Simulation summary

| Crystal | Space group | Functional | Result |
|---|---|---|---|
| monoclinic La$_3$CI$_2$ | C2/m, monoclinic | r2SCAN+rVV10 | cell volume 709.9 Å³; number of atoms in the cell 24; volume per atom 29.58 Å³ |
| tetragonal Ir$_3$Zr$_2$Mg | P4/mmm, tetragonal | r2SCAN+SOC | cell volume (6 atoms) 101.9 Å³ |
| Ti2V2GaAlC2 | P-6m2 | r2SCAN | cell volume 101.0 Å³; number of formula units Z 1 |
| Ag7TaS6 | Cm | r2SCAN | cell volume (28 atoms) 597.2 Å³; volume per atom 21.33 Å³ |
| trigonal AlGa$_2$In$_5$N$_8$ | P3m1, trigonal | r2SCAN | cell volume 222.5 Å³; number of formula units Z 1 |
| Ca4Sc3N5 | Immm | r2SCAN | cell volume 400.6 Å³; number of formula units Z 2; volume per atom 16.69 Å³ |
| orthorhombic AgY | Cmcm, orthorhombic | HSE06 | cell volume (8 atoms) 199.6 Å³ |
| monoclinic PdSc$_2$O | C2/m, monoclinic | r2SCAN | cell volume (16 atoms) 270.2 Å³ |
| RaCdF4 | Cmc21 | r2SCAN | cell volume 428.2 Å³; number of formula units Z 4 |
| C4H20Cl6Ir2O6 | P-1 | HSE06+D3 | cell volume (38 atoms) 421.4 Å³ |
| orthorhombic Zr$_3$CON | Imm2, orthorhombic | r2SCAN | cell volume (Z = 2) 149.3 Å³ |
| η-Ni$_3$Mo$_3$C | - | r2SCAN | cell volume 1327 Å³; number of formula units Z 16 |
| hexagonal HgTe | P6$_3$mc, hexagonal | LDA | cell volume 412.9 Å³; number of atoms in the cell 12 |
| orthorhombic PdBa$_2$Te | Imma, orthorhombic | PET-OMAD-S+D3(BJ) (machine-learned potential) | cell volume (32 atoms) 1146 Å³; volume per atom 35.81 Å³ |
| MnFeNi4 | Pmmm | PBEsol | cell volume (6 atoms) 63.39 Å³; volume per atom 10.56 Å³ |
| monoclinic InSc$_2$Y$_3$N$_6$ | P2/m, monoclinic | PBEsol | cell volume 156.6 Å³; number of formula units Z 1 |